Computed values

[r²SCAN] KNa₃Pt₂H₄ in P-4m2, #115: cell volume = 185.1 Å³, number of formula units Z = 1
[HISS] Nb₆Mo₅Ni in Immm, #71: cell volume = 386.0 Å³, number of atoms in the cell = 24
[PET-OMat-S (machine-learned potential)] Mo₃NbN₄ in P4/mmm, #123: cell volume = 83.35 Å³, number of atoms in the cell = 8
[PET-OMAD-S (machine-learned potential)] ordered InP₀.₂₅Sb₀.₇₅ in I-42m, #121: cell volume = 511.8 Å³, number of atoms in the cell = 16
[HSE06+D3] CZGSe (Cu₂ZnGeSe₄) in I-4, #82: cell volume (16 atoms) = 338.1 Å³
[PET-OMat-S (machine-learned potential)] ZrNiGe2 in P4/nmm: cell volume = 130.7 Å³, number of atoms in the cell = 8
[optB86b-vdW] CsGaCl4 in P21/m: cell volume = 369.0 Å³, number of formula units Z = 2
[PET-OMAD-S (machine-learned potential)] TiRhP in F-43m, #216: cell volume = 184.5 Å³, number of atoms in the cell = 12
[HSE] Au₆In₂Ge in C2/m, #12: cell volume = 344.8 Å³, number of formula units Z = 2
[r²SCAN] silver bismuth selenide (AgBiSe₂) in Fd-3m, #227: cell volume (Z = 16) = 1594 Å³, volume per atom = 24.91 Å³
[r2SCAN+U] NaFe₄In₂SbO₁₂ in Pmma, #51: cell volume (Z = 2) = 469.2 Å³, volume per atom = 11.73 Å³
[r2SCAN+rVV10] Rb2AgVCl6 in C2/m: cell volume = 531.2 Å³, number of atoms in the cell = 20